Q: What does DFT (r2SCAN) give for Mg5Pt4Au [P4/mmm]?
A: The average QTAIM charge of Mg is 1.62 e, the average QTAIM charge of Pt is -1.69 e and the average QTAIM charge of Au is -1.37 e.

Task: estimate the DFT (r2SCAN) result for Cu$_{3}$Pd$_{2}$La$_{2}$ [C2/m, no. 12].
Answer: magnitude of C$_{Q}$(Pd) 197 MHz and Pd NQR frequency ν$_{NQR}$ (highest line) 58.2 MHz

Task: estimate the DFT (r2SCAN) result for Rh$_{5}$Sr$_{2}$B$_{4}$ [Fmmm, no. 69].
Answer: a-axis plasma energy 3.5 eV, plasma frequency along the b axis 3.2 eV and c-axis plasma frequency 3.4 eV

Task: estimate the r2SCAN+U result for Np$_{2}$CrBa$_{3}$O$_{9}$ [Cm, no. 8].
Answer: energy above the convex hull 28 meV/atom and calculated density 7.82 g/cc

Q: What does r2SCAN+rVV10 with HSE06 band edges give for a Re-site vacancy in Re$_{3}$TlSe$_{4}$Cl$_{2}$ [P-1, no. 2] (Wyck. 2i, x/a = 0.28, y/b = 0.42, z/c = 0.02)?
A: The E(-/2-) - E$_{VBM}$ is 1.59 eV, the E$_{CBM}$ - E(-/2-) is 0.59 eV, the E(2-/3-) - E$_{VBM}$ is 2.13 eV and the E$_{CBM}$ - E(2-/3-) is 0.06 eV.

Task: estimate the r2SCAN+SOC result for electrons in C16H12Ag2N8 [P-1] (remark: The electrons are so heavy that they may hop rather than move in bands, which the calculation assumes).
Answer: thermopower S with 1e+18 carriers/cm³ at 300 K -670 uV/K, thermopower S with 1e+19 carriers/cm³ at 300 K -471 uV/K, thermopower S with 1e+20 carriers/cm³ at 300 K -274 uV/K and thermopower S with 1e+21 carriers/cm³ at 300 K -75 uV/K

Task: estimate the DFT (r2SCAN) result for Al$_{5}$Cu$_{2}$Ca [Immm, no. 71].
Answer: interband contribution to ε$_{2}$ at 0.5 eV 38, interband contribution to ε$_{2}$ at 0.75 eV 20, interband contribution to ε$_{2}$ at 1 eV 14, interband contribution to ε$_{2}$ at 1.25 eV 23, interband contribution to ε$_{2}$ at 1.5 eV 27 and interband contribution to ε$_{2}$ at 2 eV 34

Task: estimate the DFT-PBEsol result for Zn$_{2}$Cd$_{3}$Se$_{2}$Te$_{3}$ [R3m, no. 160].
Answer: formation energy -0.43 eV/atom

Task: estimate the r2SCAN+SOC result for alpha-V2O5 [Pmmn].
Answer: spin-orbit-induced spin splitting in the valence band 0.00 meV, valence-band linear Rashba/Dresselhaus spin-splitting coefficient 0.00 eV Å, conduction-band spin splitting Δ$_{c}$ 0.00 meV and coefficient α of the linear-in-k spin splitting in the conduction band 0.00 eV Å

Q: What does DFT (r2SCAN) give for CuIr$_{5}$Mg$_{2}$B$_{2}$ [P4/mbm, no. 127]?
A: The bare plasma frequency ω$_{pl}$ is 4.84 eV, the RMS Fermi velocity is 5.66 ×10⁵ m/s, the ρλ is 12.9 ×10⁻¹⁶ Ω m², the smallest principal plasma frequency is 2.62 eV, the largest intraband plasma frequency is 7.52 eV and the figure of merit ρλ along the optimal transport axis is 5.66 ×10⁻¹⁶ Ω m².

Task: estimate the r2SCAN+rVV10 result for Nb$_{3}$Cs$_{2}$O$_{5}$Cl$_{7}$ [C2/c, no. 15].
Answer: energy above the convex hull 0.0 meV/atom, E$_{coh}$ per atom 5.06 eV/atom and calculated density 3.64 g/cc

Task: estimate the DFT (r2SCAN) result for GaCuPd$_{2}$ [I4/mmm, no. 139].
Answer: density of states at the Fermi level 0.23 per eV per atom

Task: estimate the HSE06+SOC result for electrons as charge carriers in Cd$_{3}$Te$_{2}$S [P3m1, no. 156].
Answer: maximum PF/τ at 300 K 1.4 ×10¹⁰ W/(m K² s), maximum PF/τ at 600 K 3.8 ×10¹⁰ W/(m K² s) and maximum PF/τ at 900 K 6.9 ×10¹⁰ W/(m K² s)

Task: estimate the DFT (r2SCAN) result for AlMn$_{3}$Sc$_{2}$ [C2, no. 5].
Answer: maximum magnetic moment on an individual atom 3.62 μB, magnetization 0.00 T, absolute DOS spin polarization at E$_{F}$ 0.00 % and lowest energy among non-FM spin configurations, referenced to FM -103 meV per magnetic atom

Q: What does r2SCAN+rVV10 give for NiZn$_{3}$S$_{5}$ [P2$_{1}$, no. 4]?
A: The magnetization M is 0.00 μ_B/atom.

Task: estimate the DFT (r2SCAN) result for CaPuP$_{2}$O$_{8}$ [C2/m, no. 12].
Answer: hole effective density of states (Nv) at 300 K 3.5e+20 cm⁻³, splitting between the top valence band and the next same-spin band 0.00 eV and energy offset to the valence-band maximum of the other spin channel 0.20 eV